DFT results

DFT (r2SCAN) predicts that Cs2SnF4 (Cmcm) has an electron density of states mass of 1.6 m_e, an effective density of conduction states at 300 K of 5.1e+19 per cm³, a distance to the next conduction band of 1.60 eV, a hole mass of 1.0 m_e, a hole density of states mass of 5.3 m_e and an effective density of valence states at 300 K of 3e+20 per cm³.
DFT (r2SCAN) predicts that Ti(0001)/4H-SiC(0001) contact with N substituted for C at the interface (0.76×10¹⁴ cm⁻²) (remark: the reference site may not be converged; an idealized interface; this method failed its lab check on Si and Ge) has a segregation energy (from the interior of 4H-SiC) of -0.97 eV.
r²SCAN+rVV10 predicts that a film of Ag(001) on ε-TaN-structured TaN(11−20) has a work of separation of 1.32 J/m², a work of adhesion (at most twice the metal's surface energy) of 1.32 J/m², a contact angle of 89.0 degrees and a spacing of 2.20 Å.
PBEsol+DMFT at 600 K, paramagnetic predicts that Hf3TiN4 (Cmmm, No. 65) (double counting: following, bands: pbesol, kelvin: 600) has a paramagnet's gap by DMFT of 0.0 eV, a mass enhancement by DMFT of 1.15, an electronic heat capacity coefficient γ by DMFT, per formula unit of 8.0 mJ/(mol K²), a lasting local moment by DMFT of 0.20 μB and an instantaneous local moment by DMFT of 1.461 μB.
DFT (r2SCAN) predicts that Ca3Ni4Si2 (C2/m, No. 12) (remark: metallic, and in good metals electrons carry most of the heat) has a bulk over shear modulus of 2.26, a longitudinal sound speed of 5.41 km/s, a transverse sound speed of 2.85 km/s, a mean sound speed of 3.19 km/s, a Debye temperature of 364 K and a minimum lattice thermal conductivity of 0.91 W/(m K).
DFT (r2SCAN) predicts that Na4BeF6 (Cc, No. 9) has a volume of 13.7 Å³ per atom.
r²SCAN+D3(BJ) predicts that a 2D slab of LaH2Cl (R-3m, No. 166) (3L) has a surface electron affinity of 3.84 eV.
r²SCAN with HSE06 band edges predicts that an interstitial H atom in CaY2S4 (Pnma, No. 62) has a transition level above valence band (+1/-1) of 1.90 eV and a transition level below conduction band (+1/-1) of 0.56 eV.